Computed values

When Ta5Nb (space group P-3m1) is calculated with GGA-PBEsol, the unit cell volume (Z = 1) is 105.9 Å³ and the volume per atom is 17.65 Å³. We ran vdW-DF3-opt1 on PbFBr (space group P4/nmm, No. 129) and found that its unit-cell volume is 131.0 Å³ and its number of formula units Z is 2. When MgZn8 (space group I4/mmm, No. 139) is calculated with HSE, the volume of the conventional unit cell (Z = 2) is 283.8 Å³ and the volume per atom is 15.77 Å³. When Y2Co3Al9 (space group Cmcm) is calculated with r²SCAN, the volume of the unit cell (Z = 4) is 866.9 Å³. When HfTiAsSb (space group P63mc, No. 186) is calculated with GGA-PBEsol, the cell volume V (8 atoms) is 162.9 Å³ and the volume per atom is 20.36 Å³. We ran r²SCAN on AlGe2Sb (space group I-42d, No. 122) and found that its volume of the conventional unit cell (16 atoms) is 422.8 Å³. We ran r²SCAN on CaMgBiH (space group P4/nmm, No. 129) and found that its unit cell volume (Z = 2) is 176.3 Å³. We ran r²SCAN on MoFe2Co2 (space group P-1) and found that its volume of the unit cell is 61.26 Å³ and its number of atoms in the cell is 5. We ran r2SCAN+rVV10 on Rb5TlSe4 (space group Pmmn, No. 59) and found that its cell volume (20 atoms) is 850.4 Å³ and its volume per atom is 42.52 Å³. When TiCuW2 (space group R3m) is calculated with PET-OMat-S (machine-learned potential), the unit cell volume (hexagonal axes) is 187.5 Å³, the number of atoms in the cell is 12 and the volume per atom is 15.62 Å³. We ran RPBE+D3 on Ga2AlBP4 (space group Pm, No. 6) and found that its volume of the conventional unit cell (Z = 1) is 147.3 Å³. When LaYO4 (space group Cm) is calculated with LC-ωPBE+SOC, the unit-cell volume is 168.4 Å³ and the number of formula units Z is 2. We ran PBE+D3(BJ) on W4S5Se3 (space group P3m1, No. 156) and found that its unit cell volume is 219.6 Å³ and its number of formula units Z is 1. When Zr2O (space group Pnnm) is calculated with HSE, the unit cell volume is 94.31 Å³ and the number of atoms in the cell is 6. When SrTa2Pt2 (space group I4/mmm, No. 139) is calculated with LDA, the unit cell volume (Z = 2) is 212.1 Å³. We ran MACE-MPA-0 (machine-learned potential) on Ta2GaAg5 (space group P-4m2, No. 115) and found that its volume of the conventional unit cell (8 atoms) is 137.6 Å³.